Simulation summary

| Compound | Symmetry | Case | Functional | Remark | Result |
|---|---|---|---|---|---|
| SnGeS3 | P21/c | Pr on Sn's site | r²SCAN+rVV10 with HSE06 band edges | further charges may be stable; 4f levels left out | (+/−) level relative to the valence band maximum 1.16 eV; (+/−) level's depth below the conduction band minimum 1.00 eV |
| cubic Sc2O3 | Ia-3 | B on O's site | r²SCAN with HSE06 band edges | - | (3+/2+) level relative to the valence band maximum 3.71 eV; (3+/2+) level's depth below the conduction band minimum 1.99 eV; (0/−) level relative to the valence band maximum 4.17 eV; (0/−) level's depth below the conduction band minimum 1.53 eV; (−/3−) level relative to the valence band maximum 5.11 eV; (−/3−) level's depth below the conduction band minimum 0.58 eV |
| LaCuTeS | P21/c | La on Cu's site | r²SCAN with HSE06 band edges | further charges may be stable | (2+/+) level relative to the valence band maximum 1.02 eV; (2+/+) level's depth below the conduction band minimum 0.05 eV; (+/0) level relative to the valence band maximum 1.05 eV; (+/0) level's depth below the conduction band minimum 0.01 eV |
| CuMg2AlSe4 | I-42m, no. 121 | vacancy on the aluminum sublattice | HSE06 | - | (2−/3−) level relative to the valence band maximum 1.93 eV; (2−/3−) level's depth below the conduction band minimum 0.79 eV |
| zircon-type ScVO4 | - | scandium interstitial | r²SCAN with HSE06 band edges | further charges may be stable | (3+/2+) level relative to the valence band maximum 2.76 eV; (3+/2+) level's depth below the conduction band minimum 1.40 eV; (2+/+) level relative to the valence band maximum 3.15 eV |
| Ho2Si4CN6 | P21/c | Zr on Ho's site, site 4e at 0.16 0.09 0.42 | r²SCAN with HSE06 band edges | further charges may be stable; 4f levels left out | (+/0) level relative to the valence band maximum 3.28 eV; (+/0) level's depth below the conduction band minimum 1.14 eV; (0/−) level relative to the valence band maximum 4.01 eV; (0/−) level's depth below the conduction band minimum 0.42 eV |
| 4H-SiC | - | magnesium incorporated on the silicon sublattice paired with chlorine incorporated on the carbon sublattice | r2SCAN | - | (+/0) level relative to the valence band maximum 1.98 eV; (0/−) level relative to the valence band maximum 2.39 eV |
| Ba2Ge2Te5 | Pna21 | F on Te's site, site 4a at 0.08 0.7 0.55 | HSE06 | - | (+/−) level relative to the valence band maximum 0.85 eV; (+/−) level's depth below the conduction band minimum 0.49 eV |
| argutite (GeO2) | - | vacancy on the germanium sublattice paired with arsenic incorporated on the germanium sublattice | HSE06 | As_Ge–v_Ge can rearrange into a lower defect | (2−/3−) level relative to the valence band maximum 1.77 eV; (2−/3−) level's depth below the conduction band minimum 1.97 eV |
| CaIn2S4 | Cccm, no. 66 | tin incorporated on the indium sublattice | HSE06 | further charges may be stable | (+/−) level relative to the valence band maximum 2.27 eV; (+/−) level's depth below the conduction band minimum 0.84 eV |
| triclinic CaGe2O5 | - | aluminum incorporated on the germanium sublattice, position 1a, x/a = 0, y/b = 0, z/c = 0 | r²SCAN with HSE06 band edges | further charges may be stable | (0/−) level relative to the valence band maximum 1.67 eV; (0/−) level's depth below the conduction band minimum 2.95 eV |
| alpha-Al2O3 | R-3c, no. 167 | oxygen interstitial paired with chlorine incorporated on the oxygen sublattice | HSE06 | Cl_O–O_i(+5) can rearrange into a lower defect; Cl_O–O_i(+5) has rearranged away from the named sites; Cl_O–O_i(+5) may not be converged | (5+/2+) level relative to the valence band maximum 0.05 eV; (5+/2+) level's depth below the conduction band minimum 8.05 eV |
| AgVO3·H2O | Pnma | W on V's site | r²SCAN+rVV10 with HSE06 band edges | further charges may be stable | (+/0) level relative to the valence band maximum 2.32 eV |
| CaAcAgTe3 | P21/m | Ac on Ca's site | DD-RSH-CAM | - | (+/0) level relative to the valence band maximum 1.67 eV; (+/0) level's depth below the conduction band minimum 0.03 eV |
| Ru2Si3 | Pbcn, no. 60 | gallium incorporated on the silicon sublattice, 8d site (0.13, 0.4, 0.4) | HSE06 | - | (0/−) level relative to the valence band maximum 0.00 eV; (0/−) level's depth below the conduction band minimum 1.09 eV |
| ordered Mg0.75Zn0.25Te | P-43m, no. 215 | vacancy on the zinc sublattice | r²SCAN+rVV10 with HSE06 band edges | - | (−/2−) level relative to the valence band maximum 1.34 eV; (−/2−) level's depth below the conduction band minimum 1.48 eV |
| cubic spinel AgIn5S8 | F-43m, no. 216 | silver interstitial | r²SCAN with HSE06 band edges | - | (+/0) level relative to the valence band maximum 0.94 eV; (+/0) level's depth below the conduction band minimum 0.01 eV |
| GaAl4P5 | Imm2 | Al vacancy, site 4d at 0 0.4 0 | r²SCAN with HSE06 band edges | further charges may be stable | (2−/3−) level relative to the valence band maximum 1.75 eV |
| 1T-ZrSe2 | P-3m1, no. 164 | tantalum incorporated on the zirconium sublattice | HSE06 | - | (+/0) level relative to the valence band maximum 0.77 eV; (+/0) level's depth below the conduction band minimum 0.20 eV |
| monoclinic ZrO2 | - | silicon incorporated on the zirconium sublattice paired with gallium incorporated on the zirconium sublattice | HSE06 | the host may rearrange around Ga_Zr–Si_Zr(+1); the host may rearrange around Ga_Zr–Si_Zr(+2); a level of Ga_Zr–Si_Zr may be missing | (2+/+) level relative to the valence band maximum 0.30 eV; (2+/+) level's depth below the conduction band minimum 4.91 eV |
| fibrous red phosphorus (P) | - | substitutional oxygen atom, 2i Wyckoff site with reduced coordinates (0.04, 0.1, 0.35) | r²SCAN+rVV10 with HSE06 band edges | - | (+/0) level relative to the valence band maximum 0.26 eV; (+/0) level's depth below the conduction band minimum 2.08 eV; (0/−) level relative to the valence band maximum 1.50 eV; (0/−) level's depth below the conduction band minimum 0.84 eV |
| hexagonal InGaO3 | P63/mmc | Ga vacancy | HSE06 | further charges may be stable | (2−/3−) level relative to the valence band maximum 1.99 eV; (2−/3−) level's depth below the conduction band minimum 1.29 eV |
| BaGe4O9 | P321, no. 150 | vacancy on the germanium sublattice, 6g site at (0.15, 0.66, 0.59) | r²SCAN with HSE06 band edges | - | (+/0) level relative to the valence band maximum 2.24 eV; (+/0) level's depth below the conduction band minimum 2.96 eV; (0/2−) level relative to the valence band maximum 2.96 eV; (0/2−) level's depth below the conduction band minimum 2.24 eV |
| ordered Mg0.5Cd0.5Te | Cm, no. 8 | vacancy on the cadmium sublattice, position 2a, x/a = 0.75, y/b = 0, z/c = 0.25 | HSE06 | further charges may be stable | (2+/0) level relative to the valence band maximum 0.56 eV; (2+/0) level's depth below the conduction band minimum 1.83 eV; (0/−) level relative to the valence band maximum 0.74 eV; (0/−) level's depth below the conduction band minimum 1.65 eV; (−/2−) level relative to the valence band maximum 0.83 eV; (−/2−) level's depth below the conduction band minimum 1.56 eV |
| Be2SnGeP4 | I-4, no. 82 | vacancy on the phosphorus sublattice | DD-RSH-CAM | - | (+/0) level relative to the valence band maximum 0.67 eV; (+/0) level's depth below the conduction band minimum 1.02 eV; (0/−) level relative to the valence band maximum 1.15 eV; (0/−) level's depth below the conduction band minimum 0.54 eV |
| Sr6CaHf(BO3)6 | R-3, no. 148 | vacancy on the boron sublattice | HSE06 | - | (2+/+) level relative to the valence band maximum 0.57 eV; (2+/+) level's depth below the conduction band minimum 5.89 eV; (+/0) level relative to the valence band maximum 1.77 eV; (+/0) level's depth below the conduction band minimum 4.69 eV; (0/−) level relative to the valence band maximum 2.47 eV; (0/−) level's depth below the conduction band minimum 3.99 eV |
| dolomite-type BaTi(BO3)2 | - | vacancy on the boron sublattice | r²SCAN with HSE06 band edges | The perfect crystal gains by a distortion that a defect or a carrier set off in another calculation, so it is probably unstable at 0 K, and these numbers are for the undistorted form | (2+/+) level relative to the valence band maximum 1.15 eV; (2+/+) level's depth below the conduction band minimum 3.09 eV; (+/0) level relative to the valence band maximum 1.84 eV; (+/0) level's depth below the conduction band minimum 2.40 eV |
| 3R-WSe2 | R3m, no. 160 | niobium incorporated on the tungsten sublattice | r²SCAN+rVV10 with HSE06 band edges | - | (0/−) level relative to the valence band maximum 0.09 eV; (0/−) level's depth below the conduction band minimum 1.45 eV |
| NaLi3SiO4 | I41/a | Li on Si's site | r²SCAN with HSE06 band edges | - | (2−/3−) level relative to the valence band maximum 4.50 eV; (2−/3−) level's depth below the conduction band minimum 1.97 eV |
| AgCuCdSiS4 | I-4, no. 82 | vacancy on the sulfur sublattice | DD-RSH-CAM | - | (2+/0) level relative to the valence band maximum 0.77 eV; (2+/0) level's depth below the conduction band minimum 1.94 eV; (0/−) level relative to the valence band maximum 2.39 eV; (0/−) level's depth below the conduction band minimum 0.32 eV |
| ZnGa2GeN4 | I-42m, no. 121 | vacancy on the germanium sublattice | HSE06 | further charges may be stable | (4+/3+) level relative to the valence band maximum 0.38 eV; (4+/3+) level's depth below the conduction band minimum 2.61 eV; (3+/2+) level relative to the valence band maximum 0.84 eV; (3+/2+) level's depth below the conduction band minimum 2.15 eV; (2+/+) level relative to the valence band maximum 1.06 eV; (2+/+) level's depth below the conduction band minimum 1.93 eV |
| Al2Ge2O7 | C2/c, no. 15 | vacancy on the aluminum sublattice | HSE06 | further charges may be stable | (2+/+) level relative to the valence band maximum 0.83 eV; (2+/+) level's depth below the conduction band minimum 4.79 eV; (+/2−) level relative to the valence band maximum 2.18 eV; (+/2−) level's depth below the conduction band minimum 3.44 eV; (2−/3−) level relative to the valence band maximum 3.56 eV; (2−/3−) level's depth below the conduction band minimum 2.06 eV |